Simulation summary

* La2RuCu3 (Cm, #8): r²SCAN C11 74.9 GPa, C12 63.1 GPa, C13 57.5 GPa, C22 136 GPa, C23 72.1 GPa, C33 97.2 GPa
* BaCaSi (Pnma, #62), at T = 600 K: r²SCAN percentage ratio of third-order to harmonic forces under classical thermal sampling 27, percent 4-phonon contribution to τ⁻¹ of heat-carrying phonons 16, percentage contribution of tunneling to thermal conductivity 15
* RbTi2(PO4)3 (R-3c, #167): r²SCAN mn* parallel to the (001) plane 11 m₀, c-axis electron effective mass 8.0 m₀
* TaNb2Si6 (C222, #21): GGA-PBEsol atomic volume 14.4 Å³ per atom